With DFT-r2SCAN, we obtain for orthorhombic ScCoAgZn (space group Imm2) a conventional cell volume (Z = 2) of 125.7 Å³. Calculations on hexagonal MnCu4In (space group P63mc) with DFT-r2SCAN yield a conventional cell volume of 164.6 Å³ and a number of formula units Z of 2. With DFT-PBE, we obtain for Pb2HfTiO6 (space group Pmm2) a conventional cell volume of 140.0 Å³ and a number of formula units Z of 1. With PET-MAD-S 1.6 (machine-learned potential), we obtain for MgHg2SeTe2 (space group P3m1) a conventional cell volume of 196.8 Å³, a number of atoms in the cell of 6 and a volume per atom of 32.80 Å³.